Computed values

crystal, functional, remark, result
monolayer SnSe2/PdBi2, r2SCAN+rVV10, -, unrelaxed work of separation 0.534 J/m²; spacing 2.91 Å; work function of the contact 3.75 eV; change of vacuum level on adding the sheet 1.35 eV
monolayer MoSe2/Al(110), r2SCAN+rVV10, -, unrelaxed work of separation 0.546 J/m²; spacing 2.678 Å; work function of the contact 4.094 eV
monolayer Bi2Te3 on Ir(100), r2SCAN+rVV10, the sheet didn't stay whole, unrelaxed work of separation 3.95 J/m²; spacing 2.12 Å; work function of the contact 5.75 eV; change of vacuum level on adding the sheet -0.895 eV
monolayer PtSe2/Sb(0001), r2SCAN+rVV10, -, unrelaxed work of separation 0.282 J/m²; spacing 3.23 Å; work function of the contact 4.15 eV; change of vacuum level on adding the sheet 0.385 eV